crystal; space group; case; experimental value; theory; remark; result
TbRuB2; Pnma; (100) surface, ending in Tb over 2 B; -; r2SCAN; -; work function 2.72 eV
Se2Ti; C2/m, No. 12; niobium substitutional on titanium, 1 out of 12; -; r²SCAN+D3(BJ); -; substitution energy 1.11 eV
AlGaSb2; I-42d, No. 122; n-type conduction; -; HSE06 + SOC; -; "Seebeck coefficient at 600 K (doping 1e+18 per cm³) -586 μV/K; Seebeck coefficient at 600 K (doping 1e+19 per cm³) -390 μV/K; Seebeck coefficient at 600 K (doping 1e+20 per cm³) -213 μV/K; Seebeck coefficient at 600 K (doping 1e+21 per cm³) -87 μV/K"
MnPd; P4/mmm, No. 123; under 12 GPa; -; PBEsol; not the ground state; "density 9.914 g/cm³; mean distance to the nearest neighbour 2.617 Å; shortest distance from Mn to its first shell of neighbours 2.617 Å; change in volume -6.273 %"
Ag5Sb3; Cmmm, No. 65; -; -; r2SCAN; -; formation energy 0.14 eV/atom
Co3HfSc2; P4/mmm, No. 123; -; -; HSE06; -; volume 16.4 Å³/atom
IrSi2Sr; Cmcm, No. 63; -; -; r2SCAN; -; "elastic constant (C11) 158 GPa; elastic constant (C12) 65.5 GPa; elastic constant (C13) 67.7 GPa; elastic constant (C22) 207 GPa; elastic constant (C23) 98.8 GPa; elastic constant (C33) 144 GPa"
Sc4Ir7Ga6; Im-3m; -; -; r2SCAN; -; "mean Bader basin volume (Sc) 10.3 Å³; mean Bader basin volume (Ir) 20.9 Å³; mean Bader basin volume (Ga) 13.9 Å³"
BMgPtRh2; P4/mmm, No. 123; -; -; r2SCAN; -; "mean Bader basin volume (Mg) 5.6 Å³; mean Bader basin volume (Rh) 18.2 Å³; mean Bader basin volume (Pt) 21.1 Å³; mean Bader basin volume (B) 5.6 Å³"
Ba2K3O6Os; C2/m, No. 12; -; -; r2SCAN; -; distance to the next valence band of its spin 0.01 eV
hexagonal NbN (10-10)/BaPbO3 (121) interface; -; -; -; r²SCAN+rVV10; -; "shortest distance across 1.80 Å; interface dipole 0.34 eV"
AlClS; Pca21, No. 29; -; AlClS (orthorhombic): density 1.87 g/cm³; r²SCAN+rVV10; -; "energy above hull 12 meV/atom; cohesive energy 4.22 eV/atom; density 2.21 g/cm³"
BaO9Si4; P-6c2, No. 188; (11-22)-oriented surface; -; G0W0@r²SCAN, with the vacuum from r²SCAN; -; "surface electron affinity by G0W0 at the most stable face 1.99 eV; surface ionisation energy by G0W0 at the most stable face 9.64 eV"
As4Ni2Pd2Ti2Zr; Pm, No. 6; -; -; r²SCAN + SOC; The undoped crystal's own electrons and holes change the coefficient by 10 μV/K or more up to 10²⁰ per cm³ at 300 K, up to 10²¹ at 600 K and up to 10²¹ at 900 K, and the second set's often at heavier doping and lower temperature too. Those values, of which some even have their sign reversed, hang on the overlap, and on giving electrons and holes the same relaxation time. r2SCAN can close a real gap; "undoped carriers of each sign (300 K) 2.5e+20 per cm³; undoped carriers of each sign (600 K) 4.2e+20 per cm³; undoped carriers of each sign (900 K) 6.7e+20 per cm³"
Sc3RhInGa2Ge2; Amm2; -; -; r2SCAN; -; "nearest neighbours (Rh–Ga) 2.58 Å; nearest neighbours (Ga–Ge) 2.59 Å; nearest neighbours (Sc–Rh) 2.66 Å; nearest neighbours (In–Ge) 2.69 Å; nearest neighbours (Sc–Ge) 2.83 Å"
Na2PuTe4U; P2/m, No. 10; -; -; r²SCAN+rVV10; -; "plasma frequency 0.76 eV; rms Fermi velocity 1.49 ×10⁵ m/s; resistivity times mean free path 171 ×10⁻¹⁶ Ω m²; lowest plasma frequency 0.18 eV; highest plasma frequency 1.27 eV; resistivity times mean free path along best axis 70.9 ×10⁻¹⁶ Ω m²"
GeTi3; I-4, No. 82; -; -; r2SCAN; -; "elastic constant (C11) 209 GPa; elastic constant (C12) 108 GPa; elastic constant (C13) 68.3 GPa; elastic constant (C33) 234 GPa; elastic constant (C44) 63.4 GPa; elastic constant (C66) 67.6 GPa"
CoScSn3; Cmmm, No. 65; -; -; r2SCAN; -; "field gradient Vzz (Sc) 1.34 ×10²¹ V/m²; field gradient's asymmetry (Sc) 0.40; quadrupole coupling size (Sc) 7.12 MHz; highest NQR line (Sc) 1.50 MHz; field gradient Vzz (Co) -2.05 ×10²¹ V/m²; field gradient's asymmetry (Co) 0.11"
Zn2P2Se6; R-3; at 300 K; -; r²SCAN+rVV10; -; "lattice thermal conductivity 1.1 W/(m K); isotopically pure lattice thermal conductivity 1.1 W/(m K); lattice thermal conductivity in 100 nm grains 0.85 W/(m K); lattice thermal diffusivity 0.63 mm²/s; isochoric heat capacity 1.67 MJ/(m³ K); heat capacity weighted anharmonic linewidth percent of frequency 6.6"
MgGeO3; Pbca; interstitial H; -; HSE06; -; "transition level above valence band (+1/-1) 4.31 eV; transition level below conduction band (+1/-1) 0.68 eV"
GeSb4Se4; P-3m1, No. 164; -; -; r²SCAN+rVV10; -; volume 27.2 Å³/atom
Ag3Sn (001)/Mo3B2 (100) interface; -; -; -; r²SCAN+rVV10; -; "work of separation 2.72 J/m²; shortest distance across 2.27 Å; contact potential -0.120 eV"
Cd2Na14O9; P-3, No. 147; n-type conduction; -; HSE06 + SOC; -; "Seebeck coefficient at 300 K (doping 1e+18 per cm³) -365 μV/K; Seebeck coefficient at 300 K (doping 1e+19 per cm³) -178 μV/K; Seebeck coefficient at 300 K (doping 1e+20 per cm³) -53 μV/K"
Cu3GaGe4La2; P-4m2, No. 115; -; -; r2SCAN; -; formation energy -0.56 eV/atom
Cu4La3P4; Immm, No. 71; -; -; r2SCAN; -; "elastic constant (C44) 78.1 GPa; elastic constant (C55) 76.8 GPa; elastic constant (C66) 60.6 GPa"
Bi2MgMnSe4Br2; C2/m; -; -; r²SCAN+rVV10; -; net magnetic moment 0.00 μB/atom
AgBiMg; C2/m, No. 12; -; -; PBEsol; without LO-TO splitting; highest zone-center phonon frequency 241 cm-1
CoGeHPa; P-6m2, No. 187; -; -; r2SCAN; -; theoretical band gap with spin-orbit coupling 0.00 eV
C4Hf3Ta; R-3m, No. 166; -; -; r2SCAN; -; "states at the Fermi level per eV per atom of its element (Hf 5d) 0.16; states at the Fermi level per eV per atom of its element (Ta 5d) 0.47; states at the Fermi level per eV per atom of its element (C 2p) 0.15"
C2CrCsO6; R-3, No. 148; -; -; r²SCAN+U; -; "highest phonon frequency 1545 cm-1; highest longitudinal phonon frequency at gamma 1527 cm-1; mean phonon frequency 557 cm-1; Debye temperature of the mean phonon frequency 1068 K; widest phonon gap 265 cm-1; zero point energy 103.5 meV/atom"
Ba2Ga3Ge4In; P-4m2, No. 115; -; -; r2SCAN; -; "wavelength (dip in reflectance) 580 nm; reflectance (dip in reflectance) 54 %"
chalcopyrite CuAlSe2; I-42d; Si on Al's site, in the growth that favours it most; -; r²SCAN with HSE06 band edges; further charges may be stable; formation energy with Fermi level in mid gap 0.88 eV